* Ag8Cd3MnGe4Te8Se8 (#5): r²SCAN+rVV10 unit-cell volume 1819 Å³, number of formula units Z 2
* La12NiAuIn4 (#189): r²SCAN unit cell volume 570.3 Å³, number of atoms in the cell 18
* Sn2TiTe6 (#12): rev-vdW-DF2 unit-cell volume (18 atoms) 570.2 Å³, volume per atom 31.68 Å³
* MoPtNi2 (#119): SevenNet-0 (machine-learned potential) (remark: doubtful: it relaxed to a cell whose proportions differ from the given one's by over 8%) cell volume (8 atoms) 105.0 Å³
* MoRuP (#189): rMS-RPBEl unit cell volume (9 atoms) 121.3 Å³, volume per atom 13.48 Å³
* BaCd(O2)2 (I41/a): r²SCANh conventional cell volume 394.1 Å³, number of formula units Z 4
* Ag2InGaO4 (P312): MACE-MPA-0 (machine-learned potential) unit cell volume (24 atoms) 334.4 Å³
* YSn2O3Cl (#129): r²SCAN+rVV10 conventional cell volume 241.5 Å³, number of formula units Z 2
* fluorite-type PtSn2 (Fm-3m): HSE06 unit cell volume 270.5 Å³, number of formula units Z 4, volume per atom 22.55 Å³
* Ca4Mg2BiAsSb2 (#6): HSE06 conventional cell volume 289.6 Å³, number of formula units Z 1
* Fr2PbCl4 (#139): PBEsol volume of the unit cell (Z = 2) 547.2 Å³
* Cs2SnBrI5 (I4mm): r²SCAN conventional cell volume 806.8 Å³, number of atoms in the cell 18
* InGa5NPSb4 (#25): HSE06 unit cell volume 295.1 Å³, number of atoms in the cell 12, volume per atom 24.59 Å³
* K4Hf5O12 (#164): r²SCAN+rVV10 unit cell volume (Z = 1) 298.2 Å³
* Mg2ScNi3 (#123): PBEsol volume of the unit cell 85.36 Å³, number of formula units Z 1
* HfAg2Zn (#225): PBEsol cell volume (16 atoms) 271.1 Å³
* ZrNAt (#59): rev-vdW-DF2 unit cell volume (6 atoms) 152.2 Å³
* Rb2CeCu2Se4 (#12): r²SCAN+rVV10 unit cell volume (Z = 2) 468.5 Å³
* AgZn2AlS3O (Cm): r²SCAN+D4 cell volume 285.0 Å³, number of atoms in the cell 16, volume per atom 17.81 Å³
* MnP-type NiSi (Pnma): LDA unit cell volume (8 atoms) 92.35 Å³
* Ca3Cu2Al4 (C2/m): r²SCAN cell volume V 393.8 Å³, number of formula units Z 2, volume per atom 21.88 Å³
* SnGeF4 (C2): rev-vdW-DF2 cell volume V 203.6 Å³, number of formula units Z 2
* Sr2CdSi (#38): r²SCAN unit-cell volume 255.0 Å³, number of formula units Z 2
* Ba2CN2Br2 (#12): PET-MAD-S 1.6 (machine-learned potential) conventional cell volume (Z = 2) 374.9 Å³
* C4N5S3 (P-1): r²SCAN+D4 cell volume V (24 atoms) 325.3 Å³, volume per atom 13.55 Å³
* Li2AuBi (#194): r²SCAN volume of the conventional unit cell 173.8 Å³, number of formula units Z 2
* AgCu5 (#65): HISS cell volume 155.6 Å³, number of atoms in the cell 12
* palladium ditelluride (#205): PBEsol conventional cell volume 284.0 Å³, number of formula units Z 4
* Ag2ZnIn2S5 (Cm): HSE06 conventional cell volume (20 atoms) 474.4 Å³, volume per atom 23.72 Å³
* Bi2Te3 (R-3m): LDA cell volume (hexagonal axes) 492.4 Å³, number of atoms in the cell 15, volume per atom 32.83 Å³
* Sr3Pd6Sn3As2P (#42): PET-MAD-S 1.6 (machine-learned potential) conventional cell volume (Z = 4) 1289 Å³
* Sr2Ac3PaN6 (#12): r²SCAN volume of the conventional unit cell 461.5 Å³, number of formula units Z 2